Computed values

TlBiTe2 (#166)
functional: r²SCAN+rVV10
vibrational free energy at 50 K: 10 meV/atom
vibrational free energy at 100 K: -1 meV/atom
vibrational free energy at 200 K: -39 meV/atom
vibrational free energy at 298 K: -90 meV/atom
vibrational free energy at 600 K: -290 meV/atom
vibrational free energy at 1000 K: -616 meV/atom

Li2Te2O5 (P21/c)
functional: r²SCAN+rVV10
vibrational free energy at 50 K: 66 meV/atom
vibrational free energy at 100 K: 64 meV/atom
vibrational free energy at 200 K: 54 meV/atom
vibrational free energy at 298 K: 36 meV/atom
vibrational free energy at 600 K: -54 meV/atom
vibrational free energy at 1000 K: -228 meV/atom

Zr5Si4 (#92)
functional: r²SCAN
vibrational free energy at 50 K: 43 meV/atom
vibrational free energy at 100 K: 41 meV/atom
vibrational free energy at 200 K: 29 meV/atom
vibrational free energy at 298 K: 7 meV/atom
vibrational free energy at 600 K: -102 meV/atom
vibrational free energy at 1000 K: -305 meV/atom

BaP15 (#2)
functional: r²SCAN+rVV10
vibrational free energy at 50 K: 49 meV/atom
vibrational free energy at 100 K: 46 meV/atom
vibrational free energy at 200 K: 33 meV/atom
vibrational free energy at 298 K: 10 meV/atom
vibrational free energy at 600 K: -97 meV/atom
vibrational free energy at 1000 K: -298 meV/atom

AgMgGaSe3 (#8)
functional: r²SCAN+rVV10
vibrational free energy at 50 K: 28 meV/atom
vibrational free energy at 100 K: 22 meV/atom
vibrational free energy at 200 K: -2 meV/atom
vibrational free energy at 298 K: -36 meV/atom
vibrational free energy at 600 K: -185 meV/atom
vibrational free energy at 1000 K: -442 meV/atom

AsF5 (P63/mmc)
functional: r²SCAN+rVV10
vibrational free energy at 50 K: 62 meV/atom
vibrational free energy at 100 K: 57 meV/atom
vibrational free energy at 200 K: 39 meV/atom
vibrational free energy at 298 K: 14 meV/atom
vibrational free energy at 600 K: -100 meV/atom
vibrational free energy at 1000 K: -307 meV/atom

NiAl2Cl8 (#15)
functional: r²SCAN+U+rVV10
vibrational free energy at 50 K: 39 meV/atom
vibrational free energy at 100 K: 35 meV/atom
vibrational free energy at 200 K: 17 meV/atom
vibrational free energy at 298 K: -12 meV/atom
vibrational free energy at 600 K: -139 meV/atom
vibrational free energy at 1000 K: -367 meV/atom

Co2AlO4 (#74)
functional: r²SCAN+U
vibrational free energy at 50 K: 82 meV/atom
vibrational free energy at 100 K: 82 meV/atom
vibrational free energy at 200 K: 77 meV/atom
vibrational free energy at 298 K: 67 meV/atom
vibrational free energy at 600 K: 1 meV/atom
vibrational free energy at 1000 K: -138 meV/atom